1. Ag2HfVO5 (P-3): r2SCAN+U cell volume V 848.3 Å³, number of formula units Z 6
2. LaSnPb$_2$ (P4/mmm, No. 123): DFT-PBE cell volume V (Z = 1) 119.6 Å³
3. Zr3Cu (Cmcm): DFT-r2SCAN cell volume V 327.0 Å³, number of atoms in the cell 16
4. Ba2FeWO6 (Fm-3m): DFT-PBEsol cell volume V 523.4 Å³, number of formula units Z 4
5. CdLaCuGa2 (I-4m2): SOGGA11 cell volume V (Z = 2) 215.9 Å³
6. ZrTiGe2Sb2 (P4mm): HISS cell volume V 116.9 Å³, number of formula units Z 1
7. Ca$_2$SnAs$_2$ (P4/mbm, No. 127): r2SCAN+rVV10 cell volume V (10 atoms) 242.7 Å³
8. SnGeO$_2$ (P4/nmm, No. 129): DFT (LDA) cell volume V 119.2 Å³, number of formula units Z 2
9. NaLiV$_2$O$_4$ (P$\bar{3}$m1, No. 164): PET-MAD-S 1.6 (machine-learned potential) cell volume V 70.18 Å³, number of formula units Z 1
10. Li$_3$PS$_4$ (I$\bar{4}$2m, No. 121): MACE-MPA-0 (machine-learned potential) cell volume V (16 atoms) 315.7 Å³, volume per atom 19.73 Å³
11. Ba3Ga3Ge2 (Cmcm): DFT-r2SCAN cell volume V (32 atoms) 944.0 Å³
12. Ba$_2$SnTeS$_6$ (Pmn2$_1$, No. 31): SevenNet-l3i5 (machine-learned potential) cell volume V 550.7 Å³, number of atoms in the cell 20